Simulation summary

Task: estimate the r2SCAN result for tetragonal AuCoCa2N (P4/mmm, no. 123).
Answer: energy above the hull (EAH) 28 meV per atom, atomization energy per atom 4.16 eV atom⁻¹, electronic density of states at the Fermi level N(EF) 0.39 per eV per atom, γ_bare 4.60 mJ/(mol K²), ρ_calc 6.48 g/cc and formation energy E_f calculated with spin–orbit coupling (SOC) -0.740 eV atom⁻¹

Task: estimate the r²SCAN+rVV10 result for orthorhombic RhLa2Se (Cmcm, no. 63).
Answer: energy above the hull (EAH) 75 meV per atom, atomization energy per atom 5.70 eV atom⁻¹, electronic density of states at the Fermi level N(EF) 0.77 per eV per atom, γ_bare 7.24 mJ/(mol K²) and ρ_calc 7.28 g/cc

Q: What does r2SCAN give for Ti3NiIr2InAl2 (Amm2)?
A: The energy above the hull (EAH) is 30 meV per atom, the atomization energy per atom is 5.49 eV atom⁻¹, the electronic density of states at the Fermi level N(EF) is 0.19 per eV per atom, the γ_bare is 4.05 mJ/(mol K²), the ρ_calc is 9.11 g/cc and the formation energy E_f calculated with spin–orbit coupling (SOC) is -0.757 eV atom⁻¹.

Task: estimate the r2SCAN result for monoclinic Cr4Zr2Si3C3 (C2/c, no. 15).
Answer: energy above the hull (EAH) 51 meV per atom, atomization energy per atom 5.61 eV atom⁻¹, electronic density of states at the Fermi level N(EF) 0.39 per eV per atom, γ_bare 11.0 mJ/(mol K²) and ρ_calc 5.94 g/cc

Task: estimate the r2SCAN result for tetragonal AlTaIr2 (P4/mmm, no. 123).
Answer: energy above the hull (EAH) 0.0 meV per atom, atomization energy per atom 7.35 eV atom⁻¹, electronic density of states at the Fermi level N(EF) 0.38 per eV per atom, γ_bare 3.64 mJ/(mol K²), ρ_calc 16.83 g/cc and formation energy E_f calculated with spin–orbit coupling (SOC) -0.887 eV atom⁻¹

Task: estimate the r2SCAN result for monoclinic In14Pt11Ce6 (C2/m, no. 12).
Answer: energy above the hull (EAH) 40 meV per atom, atomization energy per atom 4.71 eV atom⁻¹, electronic density of states at the Fermi level N(EF) 0.60 per eV per atom, γ_bare 43.7 mJ/(mol K²), ρ_calc 11.33 g/cc and formation energy E_f calculated with spin–orbit coupling (SOC) -0.823 eV atom⁻¹

Task: estimate the r2SCAN result for rhombohedral Zn3Au3Y (R-3, no. 148).
Answer: energy above the hull (EAH) 74 meV per atom, atomization energy per atom 3.13 eV atom⁻¹, electronic density of states at the Fermi level N(EF) 0.27 per eV per atom, γ_bare 4.41 mJ/(mol K²), ρ_calc 11.23 g/cc and formation energy E_f calculated with spin–orbit coupling (SOC) -0.463 eV atom⁻¹

Task: estimate the r2SCAN result for monoclinic Ga3Sc4Y2C3 (C2/c, no. 15).
Answer: energy above the hull (EAH) 75 meV per atom, atomization energy per atom 5.28 eV atom⁻¹, electronic density of states at the Fermi level N(EF) 0.48 per eV per atom, γ_bare 13.4 mJ/(mol K²) and ρ_calc 4.65 g/cc

Task: estimate the r2SCAN result for tetragonal PbAu3Pd4 (I4/mmm, no. 139).
Answer: energy above the hull (EAH) 19 meV per atom, atomization energy per atom 3.87 eV atom⁻¹, electronic density of states at the Fermi level N(EF) 0.39 per eV per atom, γ_bare 7.36 mJ/(mol K²), ρ_calc 15.03 g/cc and formation energy E_f calculated with spin–orbit coupling (SOC) -0.175 eV atom⁻¹

Task: estimate the r2SCAN result for orthorhombic Ru4Si3 (Pnma, no. 62).
Answer: energy above the hull (EAH) 11 meV per atom, atomization energy per atom 6.15 eV atom⁻¹, electronic density of states at the Fermi level N(EF) 0.39 per eV per atom, γ_bare 6.44 mJ/(mol K²) and ρ_calc 9.13 g/cc

Q: What does r2SCAN give for orthorhombic Ir3Co3Ta2 (Pmmm, no. 47)?
A: The energy above the hull (EAH) is 20 meV per atom, the atomization energy per atom is 6.85 eV atom⁻¹, the electronic density of states at the Fermi level N(EF) is 0.57 per eV per atom, the γ_bare is 10.80 mJ/(mol K²), the ρ_calc is 17.01 g/cc and the formation energy E_f calculated with spin–orbit coupling (SOC) is -0.419 eV atom⁻¹.

Task: estimate the r2SCAN result for rhombohedral AlPd2Ca (R-3m, no. 166).
Answer: energy above the hull (EAH) 76 meV per atom, atomization energy per atom 4.25 eV atom⁻¹, electronic density of states at the Fermi level N(EF) 0.42 per eV per atom, γ_bare 3.92 mJ/(mol K²) and ρ_calc 5.83 g/cc

Task: estimate the r2SCAN result for monoclinic Ta5TiC4 (C2/m, no. 12).
Answer: energy above the hull (EAH) 77 meV per atom, atomization energy per atom 8.20 eV atom⁻¹, electronic density of states at the Fermi level N(EF) 0.30 per eV per atom, γ_bare 7.0 mJ/(mol K²), ρ_calc 13.15 g/cc and formation energy E_f calculated with spin–orbit coupling (SOC) -0.711 eV atom⁻¹

Task: estimate the r2SCAN result for tetragonal Sn2AgZr (P4/nmm, no. 129).
Answer: energy above the hull (EAH) 18 meV per atom, atomization energy per atom 4.08 eV atom⁻¹, electronic density of states at the Fermi level N(EF) 0.47 per eV per atom, γ_bare 4.44 mJ/(mol K²), ρ_calc 8.40 g/cc and formation energy E_f calculated with spin–orbit coupling (SOC) -0.308 eV atom⁻¹

Q: What does r²SCAN+rVV10 give for rock-salt thorium monoantimonide (ThSb)?
A: The energy above the hull (EAH) is 0.0 meV per atom, the atomization energy per atom is 5.66 eV atom⁻¹, the electronic density of states at the Fermi level N(EF) is 0.73 per eV per atom, the γ_bare is 3.44 mJ/(mol K²), the ρ_calc is 9.18 g/cc and the formation energy E_f calculated with spin–orbit coupling (SOC) is -1.089 eV atom⁻¹.

Q: What does r2SCAN give for Ti4WRu5 (P4/mmm)?
A: The energy above the hull (EAH) is 63 meV per atom, the atomization energy per atom is 6.43 eV atom⁻¹, the electronic density of states at the Fermi level N(EF) is 0.43 per eV per atom, the γ_bare is 10.1 mJ/(mol K²), the ρ_calc is 10.12 g/cc and the formation energy E_f calculated with spin–orbit coupling (SOC) is -0.612 eV atom⁻¹.